| formula | space group | method | result |
|---|---|---|---|
| PdIrO4 | P2/m | DFT (r2SCAN) | average partial charge on palladium by Bader partitioning 1.48 e; average partial charge on iridium by Bader partitioning 1.98 e; average partial charge on oxygen by Bader partitioning -0.86 e |
| HgSn4Br8 | C2/m | r²SCAN+rVV10 | average partial charge on mercury by Bader partitioning 0.01 e; average partial charge on tin by Bader partitioning 1.17 e; average partial charge on bromine by Bader partitioning -0.59 e |
| NiTeSe3 | C2/m | DFT (r2SCAN) | average partial charge on nickel by Bader partitioning 0.41 e; average partial charge on tellurium by Bader partitioning 0.52 e; average partial charge on selenium by Bader partitioning -0.31 e |
| SrPdZn3 | Cmcm | DFT (r2SCAN) | average partial charge on strontium by Bader partitioning 1.40 e; average partial charge on palladium by Bader partitioning -1.02 e; average partial charge on zinc by Bader partitioning -0.13 e |
| Bi3Ba4SbO12 | No. 12 | DFT (r2SCAN) | average partial charge on barium by Bader partitioning 1.60 e; average partial charge on bismuth by Bader partitioning 2.17 e; average partial charge on antimony by Bader partitioning 2.98 e; average partial charge on oxygen by Bader partitioning -1.32 e |
| Rh5BaSb2 | No. 71 | DFT (r2SCAN) | average partial charge on barium by Bader partitioning 1.25 e; average partial charge on rhodium by Bader partitioning -0.42 e; average partial charge on antimony by Bader partitioning 0.44 e |
| AgCu4Pd4 | No. 2 | DFT (r2SCAN) | average partial charge on palladium by Bader partitioning -0.23 e; average partial charge on copper by Bader partitioning 0.21 e; average partial charge on silver by Bader partitioning 0.04 e |
| SnTaV2O8 | Cmmm | r²SCAN+U | average partial charge on tin by Bader partitioning 2.60 e; average partial charge on tantalum by Bader partitioning 3.07 e; average partial charge on vanadium by Bader partitioning 2.14 e; average partial charge on oxygen by Bader partitioning -1.24 e |
| SnCdHgSe4 | No. 82 | r²SCAN+rVV10 | average partial charge on mercury by Bader partitioning 0.41 e; average partial charge on cadmium by Bader partitioning 0.77 e; average partial charge on tin by Bader partitioning 1.26 e; average partial charge on selenium by Bader partitioning -0.61 e |
| C12H13N5O2 | P-1 | r²SCAN+rVV10 | average partial charge on carbon by Bader partitioning 0.45 e; average partial charge on hydrogen by Bader partitioning 0.15 e; average partial charge on oxygen by Bader partitioning -0.88 e; average partial charge on nitrogen by Bader partitioning -1.13 e |
| MoFr3Cl6 | No. 163 | r²SCAN+U+rVV10 | average partial charge on francium by Bader partitioning 0.89 e; average partial charge on molybdenum by Bader partitioning 1.76 e; average partial charge on chlorine by Bader partitioning -0.74 e |
| Tl4OIF | No. 11 | r²SCAN+rVV10 | average partial charge on thallium by Bader partitioning 0.65 e; average partial charge on oxygen by Bader partitioning -1.18 e; average partial charge on iodine by Bader partitioning -0.59 e; average partial charge on fluorine by Bader partitioning -0.81 e |